First-principles data

[r²SCAN] Heusler GaTiRu2: compression modulus = 232 GPa
[r²SCAN with HSE06 band edges] ZnCu2SiSe4 in Pmn2_1, No. 31, Mg dopant on a Cu site (MgCu), optimal growth conditions for forming the defect: formation energy at the VBM for charge state +1 = 0.14 eV, formation energy at the VBM for charge state 0 = 1.80 eV
[r²SCAN] CaY5Al4 in P4/mmm: V_zz(Ca) = -1.25 ×10²¹ V/m², η of the EFG at Ca = 0.00, magnitude of e²qQ/h at the Ca site = 1.23 MHz, highest zero-field quadrupole resonance frequency of the Ca nuclei = 0.264 MHz
[r²SCAN] NbSnSe2 in P-6m2, No. 187: V_zz(Se) = 4.39 ×10²¹ V/m², η of the EFG at Se = 0.00
[r²SCAN] PrFeSi in P4/nmm: ε′(633 nm) = 0.72, optical dielectric constant (imaginary part, 633 nm) = 14
[HSE] C8H8BF2LiN2O4 in P21/m, (110) surface, ending in H (out of COH) over 2 H (out of COH3), N (out of NF), C, F, C, CH (out of CH2), CH2, C, BO (out of BOF) and C, from the bulk band edges: E_vac − E_CBM = 2.87 eV
[PBEsol+DMFT at 600 K] VCdO3 in Pnma, No. 62: proportion of states on the magnetic ions at that gap's poorer edge = 83 %
[r²SCAN] ordered Hf0.5Zr1.5Au in P4mm, No. 99: ε_2 at 0.5 eV excluding the intraband (Drude) term = 50, ε_2 at 0.75 eV excluding the intraband (Drude) term = 52, ε_2 at 1 eV excluding the intraband (Drude) term = 31, ε_2 at 1.25 eV excluding the intraband (Drude) term = 26, ε_2 at 1.5 eV excluding the intraband (Drude) term = 31, ε_2 at 2 eV excluding the intraband (Drude) term = 25